Compound  Symmetry  Functional  Result
KLiBe5F12  P2_1, #4  r²SCAN+rVV10  volume of the conventional unit cell (Z = 2) 546.1 Å³
CsIn2  Imma, #74  HSE06 hybrid DFT  volume of the conventional unit cell 446.2 Å³; number of formula units Z 4
AuI2Br  I4/mcm  r²SCAN+rVV10  volume of the conventional unit cell (Z = 8) 1167 Å³
GeSe  C2/m, #12  optB86b-vdW  volume of the conventional unit cell 572.2 Å³; number of atoms in the cell 24
CaLa4Ga5  P4/mmm, #123  r2SCAN meta-GGA  volume of the conventional unit cell (Z = 1) 263.7 Å³
HfMn2Pt8  C2/m, #12  r2SCAN meta-GGA  volume of the conventional unit cell (Z = 2) 340.8 Å³
Sc2Ni4Al3  Cmce, #64  r2SCAN meta-GGA  volume of the conventional unit cell (Z = 4) 515.9 Å³; volume per atom 14.33 Å³
Ga6AsP5  R3  PET-MAD-S 1.6+D3(BJ) (machine-learned potential)  volume of the conventional unit cell (hexagonal axes, Z = 3) 732.1 Å³
CuBiS2  R3m, #160  DFT-LDA  volume of the conventional unit cell (hexagonal axes, 12 atoms) 263.9 Å³
Rb2CaSe2O8  R-3m, #166  GGA-PBEsol  volume of the conventional unit cell (hexagonal axes) 605.3 Å³; number of atoms in the cell 39
VPt2SSe5  Cm, #8  rVV10  volume of the conventional unit cell 386.6 Å³; number of atoms in the cell 18
AuCuAl  F-43m, #216  SevenNet-0 (machine-learned potential)  volume of the conventional unit cell (Z = 4) 207.1 Å³
NbCrSi  P-62m, #189  GGA-PBE  volume of the conventional unit cell 126.6 Å³; number of atoms in the cell 9
CaAgSi  P-6m2, #187  r2SCAN meta-GGA  volume of the conventional unit cell (Z = 3) 189.5 Å³; volume per atom 21.05 Å³
LiAsF6  C2/m, #12  r2SCAN meta-GGA  volume of the conventional unit cell (Z = 2) 195.0 Å³
MgAuN  F-43m, #216  LAK  volume of the conventional unit cell 175.9 Å³; number of formula units Z 4
Ta2WAl  Fm-3m, #225  MS2  volume of the conventional unit cell (16 atoms) 264.2 Å³
Rh2CdSn3  Fmmm, #69  r2SCAN meta-GGA  volume of the conventional unit cell (24 atoms) 507.8 Å³; volume per atom 21.16 Å³
HfTiW2O10  Pmm2  PET-OMat-S (machine-learned potential)  volume of the conventional unit cell (14 atoms) 180.9 Å³
TiGeSi  C2/c, #15  GGA-PBE  volume of the conventional unit cell (12 atoms) 181.8 Å³
Pb3Cd2Te5  R-3m  PET-OMat-S (machine-learned potential)  volume of the conventional unit cell (hexagonal axes) 982.0 Å³; number of formula units Z 3
NbPt6Zn  Amm2, #38  r2SCAN meta-GGA  volume of the conventional unit cell (48 atoms) 731.8 Å³
scheelite ErVO4  -  r2SCAN meta-GGA  volume of the conventional unit cell 275.5 Å³; number of formula units Z 4
MnNb2O6  R3, #146  GGA-PBE  volume of the conventional unit cell (hexagonal axes, Z = 3) 346.9 Å³
Ba4CuN3  P2/m  r²SCAN+rVV10  volume of the conventional unit cell (48 atoms) 1274 Å³
CdZn2HgSe2Te2  Cmm2, #35  MACE-MPA-0 (machine-learned potential)  volume of the conventional unit cell (16 atoms) 480.6 Å³; volume per atom 30.04 Å³
RaZnAm2O5  I4/mcm, #140  r2SCAN meta-GGA  volume of the conventional unit cell 535.0 Å³; number of atoms in the cell 36
ScHfV2P2  I4mm  OFR2  volume of the conventional unit cell (Z = 2) 179.1 Å³
Ag2PbP2O7  P-1  r2SCAN meta-GGA  volume of the conventional unit cell 334.3 Å³; number of atoms in the cell 24; volume per atom 13.93 Å³
Pb2IrO6  P4_2/mnm, #136  r2SCAN meta-GGA  volume of the conventional unit cell (Z = 2) 236.3 Å³; volume per atom 13.13 Å³
MgCd2S3  Pmn2_1, #31  PET-OMAD-S (machine-learned potential)  volume of the conventional unit cell (Z = 2) 287.7 Å³
TiW3  C2/m, #12  r2SCAN meta-GGA  volume of the conventional unit cell 254.7 Å³; number of atoms in the cell 16